KMn₂O₉HP₂ [#11] by r2SCAN+U -> average Bader charge of K 0.88 e, average Bader charge of Mn 1.92 e, average Bader charge of H 0.66 e, average Bader charge of P 3.88 e, average Bader charge of O -1.46 e
K4NpS5 [I4/m] by r2SCAN+rVV10 -> average Bader charge of K 0.80 e, average Bader charge of Np 2.03 e, average Bader charge of S -1.05 e
AgLaPF [#129] by r2SCAN -> average Bader charge of La 1.95 e, average Bader charge of Ag 0.07 e, average Bader charge of P -1.18 e, average Bader charge of F -0.84 e
AlCu₂Y [#166] by r2SCAN -> average Bader charge of Y 1.65 e, average Bader charge of Cu -1.34 e, average Bader charge of Al 1.04 e
EuSrTe₂ [#166] by r2SCAN+rVV10 -> average Bader charge of Sr 1.47 e, average Bader charge of Eu 1.41 e, average Bader charge of Te -1.44 e
Zn₂Co₄Mn₂C [#139] by r2SCAN -> average Bader charge of Mn 0.61 e, average Bader charge of Co 0.00 e, average Bader charge of Zn 0.04 e, average Bader charge of C -1.29 e
Ga₂IrLa [#11] by r2SCAN -> average Bader charge of La 1.48 e, average Bader charge of Ir -1.56 e, average Bader charge of Ga 0.04 e
UBaK₂F₈ [#119] by r2SCAN+U -> average Bader charge of K 0.90 e, average Bader charge of Ba 1.73 e, average Bader charge of U 2.90 e, average Bader charge of F -0.80 e
FeNiCu2 [R3m] by r2SCAN -> average Bader charge of Fe 0.21 e, average Bader charge of Ni -0.14 e, average Bader charge of Cu -0.04 e
TiV4W3 [P4/mmm] by r2SCAN -> average Bader charge of Ti 1.06 e, average Bader charge of V 0.56 e, average Bader charge of W -1.10 e
Cs2LiSbCl6 [Fm-3m] by r2SCAN+rVV10 -> average Bader charge of Cs 0.88 e, average Bader charge of Li 0.92 e, average Bader charge of Sb 1.71 e, average Bader charge of Cl -0.73 e
La₁₀Se₁₉ [#86] by r2SCAN+rVV10 -> average Bader charge of La 1.83 e, average Bader charge of Se -0.96 e
Mo₂GaNaO₈ [#15] by r2SCAN -> average Bader charge of Na 0.91 e, average Bader charge of Ga 2.10 e, average Bader charge of Mo 2.75 e, average Bader charge of O -1.06 e
CeNa₂K₂O₄ [#12] by r2SCAN -> average Bader charge of K 0.80 e, average Bader charge of Na 0.84 e, average Bader charge of Ce 2.25 e, average Bader charge of O -1.38 e
PtNb₂N [#63] by r2SCAN -> average Bader charge of Nb 1.43 e, average Bader charge of Pt -1.14 e, average Bader charge of N -1.73 e
AuPt₅Ba₁₂ [#12] by r2SCAN+rVV10 -> average Bader charge of Ba 0.86 e, average Bader charge of Pt -1.77 e, average Bader charge of Au -1.49 e
Li2CrZr2S6 [C2/m] by r2SCAN -> average Bader charge of Li 0.91 e, average Bader charge of Cr 1.39 e, average Bader charge of Zr 2.09 e, average Bader charge of S -1.23 e
Ni₂HfLa [#123] by r2SCAN -> average Bader charge of La 1.05 e, average Bader charge of Hf 1.46 e, average Bader charge of Ni -1.25 e
Pt₄ZrMg₃ [#51] by r2SCAN -> average Bader charge of Mg 1.62 e, average Bader charge of Zr 1.81 e, average Bader charge of Pt -1.67 e
ZnPt₃Y₄ [#44] by r2SCAN -> average Bader charge of Y 1.69 e, average Bader charge of Pt -1.90 e, average Bader charge of Zn -1.04 e
YCu3S3 [P-31m] by r2SCAN -> average Bader charge of Y 1.93 e, average Bader charge of Cu 0.48 e, average Bader charge of S -1.12 e
rock-salt HoS by r2SCAN -> average Bader charge of Ho 1.66 e, average Bader charge of S -1.66 e
Fe5Al [C2/m] by r2SCAN -> average Bader charge of Fe -0.27 e, average Bader charge of Al 1.37 e
Ag₃Pd [#59] by r2SCAN -> average Bader charge of Pd -0.21 e, average Bader charge of Ag 0.07 e